Compound; Space group; Case; Method; Remark; Stable charge state for all Fermi levels in the gap [e]
wurtzite GaN; P6_3mc; zinc at the gallium position paired with tin at the gallium position; HSE06; shallow levels aren't counted; 0